Calculated properties

At the r²SCAN level, orthorhombic Li$_{2}$CuNbSe$_{2}$S$_{2}$ (space group Cmm2) shows a density of 3.10 g/cm³, an energy above competing phases of 37 meV/atom and a cohesive energy of 4.10 eV/atom.

At the PBE0 level, the P$_{Si}$-V$_{Si}$ associate in beta-Si$_{3}$N$_{4}$ (space group P6$_{3}$/m) (remark: P_Si–v_Si(-5) may not be converged; P_Si–v_Si can rearrange into a lower defect) shows a transition level above valence band (-3/-5) of 6.09 eV.

At the isotropic Eliashberg theory in r2SCAN level, B2 FeSi shows a superconducting temperature by isotropic Eliashberg theory of 0.0 K.

At the TM level, tetragonal Pd$_{9}$NiAg$_{2}$ (space group P4/mmm) (biaxial ε$_{∥}$ = -1%, (001) plane) (remark: doubtful: the k-mesh, or the interpolation on it, may be too coarse) shows a magnetic moment of 0.2 μB per atom.

At the r²SCAN level, the (001) surface of orthorhombic TiFe$_{5}$ (space group Cmmm) shows a surface energy of 2.4 J/m².

At the HSE06 level, SrCo2(PO4)2 (space group P-1) shows a computed least direct gap of 5.06 eV.

At the r2SCAN+rVV10 level, AlP(110) [F-43m] covered by InGaZnO$_{4}$(11-20) [R3m] shows a work of separation of 1.39 J/m², a shortest distance across of 1.70 Å and an interface dipole of -0.691 eV.

According to r2SCAN + SOC, monoclinic Bi$_{3}$AsS$_{6}$ (space group P2$_{1}$/m) (remark: The undoped crystal's own electrons and holes change the coefficient by 10 μV/K or more up to 10¹⁸ per cm³ at 600 K and up to 10²⁰ at 900 K, and the second set's often at heavier doping and lower temperature too. Those values, of which some even have their sign reversed, hang on the gap, and on giving electrons and holes the same relaxation time. r2SCAN usually makes a gap too narrow. HSE06 gives these bands a gap of 0.95 eV) has a undoped Seebeck coefficient (best conducting, 600 K) of -433 μV/K, a undoped Seebeck coefficient (best conducting, 900 K) of -294 μV/K, a undoped Seebeck coefficient (second, 600 K) of -184 μV/K, a undoped Seebeck coefficient (second, 900 K) of -103 μV/K, a undoped Seebeck coefficient (third, 600 K) of 24 μV/K and a undoped Seebeck coefficient (third, 900 K) of 67 μV/K.